crystal, symmetry, method, result
Ti4PdPtNi2Si4, Pm, HSE06, volume of the conventional unit cell 184.1 Å³; number of formula units Z 1
CoNi2Zn2P2S2, P3m1, r2SCAN+rVV10, unit-cell volume 281.7 Å³; number of atoms in the cell 18; volume per atom 15.65 Å³
NaMoTeO6, P-31c, r²SCAN, volume of the unit cell (18 atoms) 244.3 Å³
sodium iodide, Fm-3m, GGA-PBEsol, unit-cell volume 263.2 Å³; number of atoms in the cell 8; volume per atom 32.90 Å³
zirconium monogermanide, Cmcm, r²SCAN, volume of the unit cell 150.1 Å³; number of formula units Z 4
CuIn2AsSe2, I-4m2, WC, conventional cell volume (12 atoms) 313.0 Å³
Sr3Y2O6, I4/mmm, r²SCAN, volume of the conventional unit cell (Z = 2) 375.8 Å³
delta-AuSn, P63/mmc, r2SCAN+D3, volume of the conventional unit cell 90.32 Å³; number of formula units Z 2
cobalt monoboride, Pnma, r2SCAN+rVV10, cell volume 60.11 Å³; number of atoms in the cell 8
VMoP2, P-3m1, SCAN+rVV10, unit cell volume (Z = 1) 54.47 Å³
YCu2, Imma, r²SCAN, cell volume V 211.7 Å³; number of atoms in the cell 12
In3GaPAs3, P3m1, GGA-PBEsol, unit cell volume (8 atoms) 208.7 Å³
ZnAlAsS, Pca2_1, r²SCAN, volume of the unit cell (Z = 4) 338.9 Å³
LiN, Immm, r²SCAN, conventional cell volume (16 atoms) 143.2 Å³; volume per atom 8.950 Å³
Zr2Co5ZnB2, P4/mbm, r²SCAN, volume of the unit cell (Z = 2) 229.8 Å³
Sr2MgWO6, P21/c, r2SCAN+rVV10, cell volume (20 atoms) 245.0 Å³; volume per atom 12.25 Å³
Ba4SiGeO8, Pmn2_1, GGA-PBEsol, unit-cell volume 450.6 Å³; number of formula units Z 2; volume per atom 16.09 Å³
Zr6SnBi2, P-62m, r²SCAN, unit-cell volume (9 atoms) 213.4 Å³
GeSi3O8, P3, GGA-PBE, conventional cell volume 197.8 Å³; number of atoms in the cell 12; volume per atom 16.48 Å³
NaAg3ZrSe4, P-43m, HSE06, unit cell volume (9 atoms) 256.4 Å³; volume per atom 28.49 Å³
Fe3Co2Ni2, Cm, MACE-MPA-0 (machine-learned potential), cell volume V 160.9 Å³; number of formula units Z 2
Cu6Br2FI3, P31m, LDA, volume of the conventional unit cell 266.0 Å³; number of atoms in the cell 12; volume per atom 22.17 Å³
Sr3TiRuO7, I4mm, SevenNet-l3i5 (machine-learned potential), cell volume V 320.8 Å³; number of atoms in the cell 24
KIn2TaCl8, P-1, r2SCAN+rVV10, unit cell volume (Z = 1) 348.8 Å³